We ran r²SCAN on ordered Ba0.5Sr1.5Sn (space group Pmc2_1, #26) and found that its minimum Sr–Sn interatomic distance is 3.32 Å and its minimum Ba–Sn interatomic distance is 3.58 Å. When SrCeN2 (space group R-3m, #166) is calculated with r²SCAN, the minimum Ce–N interatomic distance is 2.44 Å and the minimum Sr–N interatomic distance is 2.73 Å. When MnGe6Se8 (space group R-3, #148) is calculated with r2SCAN+rVV10, the minimum Ge–Se interatomic distance is 2.51 Å and the minimum Mn–Se interatomic distance is 2.55 Å. We ran r2SCAN+rVV10 on CsEu2I5 (space group P2_1/c, #14) and found that its minimum Eu–I interatomic distance is 3.26 Å and its minimum Cs–I interatomic distance is 3.73 Å.